Computed values

At the hybrid DFT (HSE06) level, platinum at an interstitial site (Pt_i) in amorphous O-Al (40 at.% Al, balance O) (mean over sites) (remark: this method missed its lab check; a learned potential made the glass) shows an ε_vert(+3→+2) − E_VBM of 2.03 eV, an unrelaxed charge transition level, energy below E_CBM, +3 → +2 in the +3 geometry of 3.43 eV, an ε_vert(+2→+1) − E_VBM of 4.57 eV, an unrelaxed charge transition level, energy below E_CBM, +2 → +1 in the +2 geometry of 0.89 eV, an ε_vert(+1→+2) − E_VBM of 0.11 eV and an unrelaxed charge transition level, energy below E_CBM, +1 → +2 in the +1 geometry of 5.35 eV.
According to hybrid DFT (HSE06), holes trapped by the film itself in amorphous Se-As-Ge (30 at.% As and 20 at.% Ge, balance Se) (mean over sites) (remark: this method missed its lab check; a learned potential made the glass; only 3 of 6 sites gave a value) has an ε_vert(+2→+1) − E_VBM of 0.93 eV and an unrelaxed charge transition level, energy below E_CBM, +2 → +1 in the +2 geometry of 0.73 eV.
At the hybrid DFT (HSE06) level, molybdenum incorporated on the silicon site (Mo_Si) in amorphous O-Si (33.3 at.% Si, balance O) (mean over sites) (remark: this method missed its lab check; a learned potential made the glass; HSE06 spreads holes too much in silica; often inside a band) shows an ε_vert(0→-1) − E_VBM of 7.50 eV and an unrelaxed charge transition level, energy below E_CBM, 0 → -1 in the 0 geometry of 0.00 eV.
At the hybrid DFT (HSE06) level, carbon at an interstitial site (C_i) in amorphous O-In (40 at.% In, balance O) (mean over sites) (remark: this method missed its lab check; a learned potential made the glass; only 2 of 5 sites gave a value) shows an ε_vert(+2→+3) − E_VBM of -0.46 eV, an unrelaxed charge transition level, energy below E_CBM, +2 → +3 in the +2 geometry of 2.46 eV, an ε_vert(-2→-1) − E_VBM of 1.98 eV and an unrelaxed charge transition level, energy below E_CBM, -2 → -1 in the -2 geometry of 0.17 eV.
At the hybrid DFT (HSE06) level, niobium incorporated on the hafnium site (Nb_Hf) in amorphous O-Hf-Si-N (18.2 at.% Hf, 18.2 at.% Si and 18.2 at.% N, balance O) (mean over sites) (remark: this method missed its lab check in oxides; a learned potential made the glass; only 2 of 6 sites gave a value) shows an ε_vert(0→-1) − E_VBM of 4.52 eV and an unrelaxed charge transition level, energy below E_CBM, 0 → -1 in the 0 geometry of 0.11 eV.
At the hybrid DFT (HSE06) level, electrons trapped by the film itself in amorphous Se-As (40 at.% As, balance Se) (mean over sites) (remark: this method missed its lab check; a learned potential made the glass; only 3 of 6 sites gave a value) shows an ε_vert(-1→0) − E_VBM of 0.49 eV and an unrelaxed charge transition level, energy below E_CBM, -1 → 0 in the -1 geometry of 1.35 eV.
At the hybrid DFT (HSE06) level, carbon at an interstitial site (C_i) in amorphous O-Sr-Ti (20 at.% Sr and 20 at.% Ti, balance O) (mean over sites) (remark: this method missed its lab check; a learned potential made the glass; often inside a band) shows an ε_vert(+3→+4) − E_VBM of -0.08 eV, an unrelaxed charge transition level, energy below E_CBM, +3 → +4 in the +3 geometry of 4.93 eV, an ε_vert(+2→+3) − E_VBM of -0.16 eV and an unrelaxed charge transition level, energy below E_CBM, +2 → +3 in the +2 geometry of 4.96 eV.
At the hybrid DFT (HSE06) level, sulfur incorporated on the hafnium site (S_Hf) in amorphous O-Hf-Si (16.7 at.% Hf and 16.7 at.% Si, balance O) (mean over sites) (remark: this method missed its lab check; a learned potential made the glass; often inside a band) shows an ε_vert(+1→+2) − E_VBM of -0.43 eV and an unrelaxed charge transition level, energy below E_CBM, +1 → +2 in the +1 geometry of 6.36 eV.
According to hybrid DFT (HSE06), Al on Sn's site in amorphous SnO2 (mean over sites) (remark: this method missed its lab check; a learned potential made the glass; often inside a band) has an ε_vert(0→-1) − E_VBM of 2.64 eV and an unrelaxed charge transition level, energy below E_CBM, 0 → -1 in the 0 geometry of -0.34 eV.
According to hybrid DFT (HSE06), copper at an interstitial site (Cu_i) in amorphous O-La-Hf (18.2 at.% La and 18.2 at.% Hf, balance O) (mean over sites) (remark: this method missed its lab check; a learned potential made the glass) has an ε_vert(0→+1) − E_VBM of 3.02 eV, an unrelaxed charge transition level, energy below E_CBM, 0 → +1 in the 0 geometry of 2.31 eV, an ε_vert(0→-1) − E_VBM of 5.01 eV, an unrelaxed charge transition level, energy below E_CBM, 0 → -1 in the 0 geometry of 0.33 eV, an ε_vert(-1→0) − E_VBM of 2.44 eV and an unrelaxed charge transition level, energy below E_CBM, -1 → 0 in the -1 geometry of 2.89 eV.
According to hybrid DFT (HSE06), C on O's site in amorphous ZnSnO3 (mean over sites) (remark: this method missed its lab check; a learned potential made the glass; only 2 of 6 sites gave a value) has an ε_vert(+1→+2) − E_VBM of 1.29 eV, an unrelaxed charge transition level, energy below E_CBM, +1 → +2 in the +1 geometry of 1.29 eV, an ε_vert(-1→-2) − E_VBM of 3.25 eV and an unrelaxed charge transition level, energy below E_CBM, -1 → -2 in the -1 geometry of -0.75 eV.
According to hybrid DFT (HSE06), copper incorporated on the magnesium site (Cu_Mg) in amorphous O-Si-Ca-Mg (20 at.% Si, 10 at.% Ca and 10 at.% Mg, balance O) (mean over sites) (remark: this method missed its lab check; a learned potential made the glass; HSE06 spreads holes too much in silica; only 1 of 6 sites gave a value) has an ε_vert(0→+1) − E_VBM of -0.83 eV and an unrelaxed charge transition level, energy below E_CBM, 0 → +1 in the 0 geometry of 6.49 eV.
According to hybrid DFT (HSE06), interstitial H in amorphous ZrO2 (mean over sites) (remark: this method missed its lab check; a learned potential made the glass) has an ε_vert(-1→0) − E_VBM of 0.35 eV and an unrelaxed charge transition level, energy below E_CBM, -1 → 0 in the -1 geometry of 4.86 eV.
According to hybrid DFT (HSE06), ruthenium incorporated on the niobium site (Ru_Nb) in amorphous O-Nb (28.6 at.% Nb, balance O) (mean over sites) (remark: this method missed its lab check; a learned potential made the glass) has an ε_vert(-1→0) − E_VBM of 1.65 eV, an unrelaxed charge transition level, energy below E_CBM, -1 → 0 in the -1 geometry of 2.67 eV, an ε_vert(-1→-2) − E_VBM of 4.21 eV, an unrelaxed charge transition level, energy below E_CBM, -1 → -2 in the -1 geometry of 0.10 eV, an ε_vert(-2→-1) − E_VBM of 2.33 eV and an unrelaxed charge transition level, energy below E_CBM, -2 → -1 in the -2 geometry of 1.98 eV.
At the hybrid DFT (HSE06) level, an oxygen antisite on the nitrogen site (O_N) in amorphous O-Si-N (36.4 at.% Si and 18.2 at.% N, balance O) (mean over sites) (remark: this method missed its lab check in oxides; a learned potential made the glass; HSE06 spreads holes too much in silica) shows an ε_vert(0→+1) − E_VBM of 1.18 eV and an unrelaxed charge transition level, energy below E_CBM, 0 → +1 in the 0 geometry of 4.31 eV.
At the hybrid DFT (HSE06) level, gold incorporated on the lanthanum site (Au_La) in amorphous O-La (40 at.% La, balance O) (mean over sites) (remark: this method missed its lab check; a learned potential made the glass; only 2 of 5 sites gave a value) shows an ε_vert(-2→-1) − E_VBM of 0.42 eV and an unrelaxed charge transition level, energy below E_CBM, -2 → -1 in the -2 geometry of 4.26 eV.
According to hybrid DFT (HSE06), an oxygen-site vacancy (V_O) in amorphous O-In-Ga-Zn (14.3 at.% In, 14.3 at.% Ga and 14.3 at.% Zn, balance O) (mean over sites) (remark: this method missed its lab check; a learned potential made the glass; only 2 of 12 sites gave a value) has an ε_vert(+1→0) − E_VBM of 3.03 eV, an unrelaxed charge transition level, energy below E_CBM, +1 → 0 in the +1 geometry of -0.33 eV, an ε_vert(-2→-1) − E_VBM of 2.40 eV and an unrelaxed charge transition level, energy below E_CBM, -2 → -1 in the -2 geometry of 0.33 eV.
At the hybrid DFT (HSE06) level, Co on Al's site in amorphous HfAl2O5 (mean over sites) (remark: this method missed its lab check; a learned potential made the glass; only 1 of 6 sites gave a value) shows an ε_vert(0→+1) − E_VBM of -0.04 eV and an unrelaxed charge transition level, energy below E_CBM, 0 → +1 in the 0 geometry of 5.92 eV.
According to hybrid DFT (HSE06), silver incorporated on the hafnium site (Ag_Hf) in amorphous O-Hf (33.3 at.% Hf, balance O) (mean over sites) (remark: this method missed its lab check; a learned potential made the glass) has an ε_vert(-2→-3) − E_VBM of 3.80 eV, an unrelaxed charge transition level, energy below E_CBM, -2 → -3 in the -2 geometry of 1.82 eV, an ε_vert(-3→-2) − E_VBM of 1.04 eV and an unrelaxed charge transition level, energy below E_CBM, -3 → -2 in the -3 geometry of 4.57 eV.
According to hybrid DFT (HSE06), tellurium incorporated on the silicon site (Te_Si) in amorphous Si-N-O (40 at.% N and 20 at.% O, balance Si) (mean over sites) (remark: this method missed its lab check in oxides; a learned potential made the glass; often inside a band) has an ε_vert(0→-1) − E_VBM of 4.34 eV and an unrelaxed charge transition level, energy below E_CBM, 0 → -1 in the 0 geometry of 0.34 eV.
At the hybrid DFT (HSE06) level, silver at an interstitial site (Ag_i) in amorphous O-La-Al (20 at.% La and 20 at.% Al, balance O) (mean over sites) (remark: this method missed its lab check; a learned potential made the glass) shows an ε_vert(+2→+1) − E_VBM of 2.47 eV, an unrelaxed charge transition level, energy below E_CBM, +2 → +1 in the +2 geometry of 2.81 eV, an ε_vert(0→+1) − E_VBM of 2.62 eV and an unrelaxed charge transition level, energy below E_CBM, 0 → +1 in the 0 geometry of 2.65 eV.
According to hybrid DFT (HSE06), fluorine at an interstitial site (F_i) in amorphous O-La-Si (18.2 at.% La and 18.2 at.% Si, balance O) (mean over sites) (remark: this method missed its lab check; a learned potential made the glass; only 3 of 6 sites gave a value) has an ε_vert(0→-1) − E_VBM of 2.83 eV and an unrelaxed charge transition level, energy below E_CBM, 0 → -1 in the 0 geometry of 3.13 eV.